{"formula": "Ru₂GaAl intermetallic", "sg": "No. 123", "xc": "DFT-r2SCAN", "Ru 4d PDOS per atom integrated over occupied states": 7.5, "band center ε_4d − EF of occupied Ru states [eV]": -2.12, "Ga 4s PDOS per atom integrated over occupied states": 0.9, "band center ε_4s − EF of occupied Ga states [eV]": -7.52, "Ga 4p PDOS per atom integrated over occupied states": 2.1, "band center ε_4p − EF of occupied Ga states [eV]": -3.87}
{"formula": "calcium magnesium oxide (Ca₃MgO₄)", "sg": "No. 65", "xc": "DFT-r2SCAN", "O 2p PDOS per atom integrated over occupied states": 5.4, "occupied O 2p band center relative to the valence band maximum [eV]": -1.24}